DFT results

| Formula | Symmetry | System | Method | Result |
|---|---|---|---|---|
| YSc₂InN | P4/mmm | biaxially strained by +3% in the (100) plane, cell otherwise fixed | MACE-MPA-0 (machine-learned potential) | strain energy E_s 20.34 meV atom⁻¹; average in-plane normal stress (+ tensile, − compressive) 5.278 GPa |
| Ca₂SnO₄ | Pbam | (001)-plane biaxial strain: -3% | PET-MAD-S 1.6 (machine-learned potential) | strain energy E_s 19.48 meV atom⁻¹; average in-plane normal stress (+ tensile, − compressive) -8.221 GPa |
| K3AsP2 | C2/c | +1.6% uniaxial strain along [100], other dimensions held | PBEsol | strain energy E_s 0.672 meV atom⁻¹; tension-positive uniaxial stress 0.437 GPa |
| Ba₂Li₆In | P-3m1 | ε_[0001] = -1.5%, uniaxial | PET-OMat-S (machine-learned potential) | strain energy E_s 0.367 meV atom⁻¹; tension-positive uniaxial stress -0.276 GPa |
| NaSrAlH6 | F-43m | +3% shear strain between [001] and [110] | r²SCAN+D4 | strain energy E_s 0.855 meV atom⁻¹; tangential stress 0.824 GPa |
| HfTi₂N₃ | C2/m | (010)-plane biaxial strain: -1% | PET-OMat-S (machine-learned potential) | strain energy E_s 3.642 meV atom⁻¹; average in-plane normal stress (+ tensile, − compressive) -5.712 GPa |
| URuB₄ | Cmmm | ε_[001] = +1%, uniaxial | MACE-MPA-0 (machine-learned potential) | strain energy E_s 1.069 meV atom⁻¹; tension-positive uniaxial stress 3.523 GPa |
| Fe2Ni7 | P-62m | -1.2% biaxial strain in the (10-10) plane | EAM (force field) | strain energy E_s 3.580 meV atom⁻¹; average in-plane normal stress (+ tensile, − compressive) -4.566 GPa |
| NaAuBaTeSe | P2 | -0.8% uniaxial strain along [010] | PBEsol | strain energy E_s 0.121 meV atom⁻¹; tension-positive uniaxial stress -0.153 GPa |
| RhSn₂ | I4/mcm | (110)-plane biaxial strain: +1% | MACE-MPA-0 (machine-learned potential) | strain energy E_s 2.540 meV atom⁻¹; average in-plane normal stress (+ tensile, − compressive) 1.973 GPa |
| Ti₃Sn | Pm-3m | (001)-plane biaxial strain: +1.6% | SevenNet-0 (machine-learned potential) | strain energy E_s 1.802 meV atom⁻¹; average in-plane normal stress (+ tensile, − compressive) 0.967 GPa |
| ZrTi₂Se₆ | R-3 | (0001)-plane biaxial strain: +4.5% | r²SCAN+D3(BJ) | strain energy E_s 37.31 meV atom⁻¹; average in-plane normal stress (+ tensile, − compressive) 5.454 GPa |